When monoclinic RuNiPr2 in P21/m is calculated with DFT (r2SCAN) (remark: 4f moments left out), the magnetic moment is 0.00 μB per formula unit.
We ran vdW-DF-cx on rhombohedral SnGeO3 in R-3 and found that its magnetic moment is 0.00 μB per formula unit.